| crystal | symmetry | case | theory | formation energy with Fermi level at valence band top (charge +1) [eV] | formation energy with Fermi level at valence band top (charge 0) [eV] |
|---|---|---|---|---|---|
| Bi2Si3O9 | P63/m | Sm on Bi's site, in the growth that favours it most | r2SCAN with HSE06 band edges | -0.03 | 0.48 |